the cerium rhodium boride CeRh4B4 (space group P42/nmc) was studied in r2SCAN meta-GGA, where its DOS at the Fermi level equals 0.61 per eV per atom. the barium gallium selenide Ba5Ga2Se8 (space group Cmce) was studied in r2SCAN + SOC, where its spin-orbit-induced spin splitting in the valence band equals 0.00 meV, its valence-band spin-splitting coefficient α equals 0.00 eV Å, its conduction-band spin splitting Δc equals 0.00 meV and its conduction band spin splitting parameter αc equals 0.00 eV Å. Within r2SCAN meta-GGA, BaMnRhAs2 (space group I-4m2) is found to have a Ba 5d partial density of states at the Fermi level per eV per Ba atom of 0.25, a Mn 3d partial density of states at the Fermi level per eV per Mn atom of 0.38, a Rh 4d partial density of states at the Fermi level per eV per Rh atom of 0.76, an As 4s partial density of states at the Fermi level per eV per As atom of 0.023 and an As 4p partial density of states at the Fermi level per eV per As atom of 0.36. the copper beryllium aluminum telluride CuBe2AlTe4 (space group Pmn21) was studied in HSE06+D3, where its calculated band gap equals 2.16 eV. Within r2SCAN+U, the copper molybdenum oxide Cu3Mo4O12 (space group R-3) is found to have a mn* parallel to the (001) plane of 0.66 mₑ and an electron m* (∥ c) of 0.41 mₑ. Within vdW-DF3-opt2, the sodium silver thallium chloride NaAg2TlCl6 (space group R3) is found to have a formation energy from the elements of -0.95 eV atom⁻¹. the zirconium tin selenide ZrSn3Se8 (space group P2/m) was studied in HSE06 hybrid DFT (remark: doubtful), where its calculated band gap equals 0.34 eV. Within r2SCAN meta-GGA, the MnAl2Se2S2 (0 1 0) surface (space group C2) (outermost layer a half layer of Al, subsurface 2 S, from the bulk band edges) is found to have a VBM depth below vacuum of 7.45 eV. Zr3Si2/Si(111), with Te segregated at the interface was studied in r2SCAN meta-GGA, where its interfacial energy σ equals 0.96 J/m^2. Within r2SCAN meta-GGA, the radium molybdenum nitride RaMoN3 (space group C2/m) is found to have an avg. Bader charge (Ra) of 1.56 e, an avg. Bader charge (Mo) of 2.19 e and an avg. Bader charge (N) of -1.25 e. Within r2SCAN+rVV10, silicon potassium oxide glass (Si0.77K0.23O1.655) (remark: a learned potential made the glass) is found to have a ρ of 2.24 g/cc. Within r2SCAN+rVV10, an orthorhombic SrHfO3(101)/tetragonal Sr2TiO4(001) junction is found to have an ideal work of separation (W_sep) of 2.96 J/m^2, a minimum interfacial distance of 2.11 Å and an interfacial dipole energy of 2.24 eV. Within r2SCAN meta-GGA, La2Pd2GeSb (space group P-6m2) is found to have an unscreened Drude plasma energy of 3.08 eV, a lowest bare plasma energy over all polarisations of 1.25 eV, a lowest-energy plasmon of 12.69 eV, a plasmonic figure of merit −ε′/ε″ at 633 nm of 0.10, a solar absorptivity of the opaque material of 50 % and a light transmittance τv of a 10 nm layer of 46 %. A substitutional Ge impurity at the Al site (next to 2 Al, 8 Cu and 2 Ti) in Ti-Ni-Cu-Al compound TiNiCu4Al2 (space group Pmmm) (under +1% of biaxial strain in the (010) plane ({100} on the underlying tetragonal axes), 25% Ge) was studied in DFT (PBEsol), where its a equals 3.491 Å, its lattice parameter b equals 5.305 Å, its lattice parameter c equals 5.533 Å, its mean distance between the dopant and its 12 nearest neighbours equals 2.671 Å and its per-atom volume change ΔV/V0 equals 0.850 %. Within r2SCAN+rVV10, Sc2SbTe (space group P63/mmc) is found to have a N(EF) with SOC of 0.61 per eV per atom. Ga2TeSeS (space group Cc) was studied in r2SCAN + SOC, where its spin-orbit-induced spin splitting in the valence band equals 52 meV, its conduction-band spin splitting Δc equals 12 meV and its conduction band spin splitting parameter αc equals 0.60 eV Å.